According to MACE-MPA-0 (machine-learned potential), V9Te2Se6 (space group P1) has a unit cell volume of 312.0 Å³ and a number of formula units Z of 1.
According to vdW-DF3-opt2, Nb$_{3}$W$_{2}$Mo$_{4}$ (space group P-3m1, No. 164) has a unit cell volume of 146.2 Å³ and a number of formula units Z of 1.
At the PBEsol level, FeCo$_{2}$Ni$_{4}$Ag (space group Pmm2, No. 25) shows a unit cell volume (8 atoms) of 89.98 Å³.
At the PET-MAD-S 1.6+D3(BJ) (machine-learned potential) level, AgIn$_{2}$SbTe$_{2}$ (space group Cmc2$_{1}$, No. 36) shows a unit cell volume of 816.5 Å³ and a number of formula units Z of 4.
At the r²SCAN level, Ba$_{2}$GeO$_{4}$ (space group Pnma, No. 62) shows a unit cell volume of 474.6 Å³ and a number of atoms in the cell of 28.
At the HSE06 level, Pb$_{2}$ZnSn$_{3}$S$_{6}$ (space group C2/m, No. 12) shows a unit cell volume of 590.4 Å³ and a number of atoms in the cell of 24.
At the r²SCAN level, vacancy-ordered double perovskite Cs$_{2}$SnCl$_{6}$ shows a unit cell volume of 1148 Å³ and a number of formula units Z of 4.
According to r²SCAN, MgSiO$_{3}$ (space group C2/m, No. 12) has a unit cell volume (20 atoms) of 199.5 Å³.
According to r²SCAN, beta-AuCd has a unit cell volume of 37.66 Å³ and a number of atoms in the cell of 2.
At the HSE06 level, 2H-CuAlO2 (space group P63/mmc) shows a unit cell volume of 79.87 Å³, a number of formula units Z of 2 and a volume per atom of 9.984 Å³.
At the PBEsol level, In$_{4}$GaAlAs$_{6}$ (space group P3m1, No. 156) shows a unit cell volume of 315.9 Å³ and a number of atoms in the cell of 12.
According to PBE+U, Pr$_{2}$MnGe$_{2}$O$_{8}$ (space group Imm2, No. 44) has a unit cell volume (52 atoms) of 702.5 Å³.
According to PBE, MoRuN$_{2}$ (space group P-3m1, No. 164) (remark: doubtful: the cells may differ in a second way, such as a distortion that only some of them made, so their differences needn't come from the stated change) has a unit cell volume (Z = 4) of 159.4 Å³ and a volume per atom of 9.962 Å³.
According to r²SCAN, ZnIn$_{2}$S$_{2}$Se$_{2}$ (space group P1, No. 1) has a unit cell volume of 180.9 Å³ and a number of formula units Z of 1.
According to PBEsol, CaNi2Si2 (space group I4/mmm) has a unit cell volume (10 atoms) of 149.3 Å³.
At the r2SCAN+D3(BJ)-ATM level, Ca4ZrPd5 (space group P4/mmm) shows a unit cell volume (10 atoms) of 207.1 Å³ and a volume per atom of 20.71 Å³.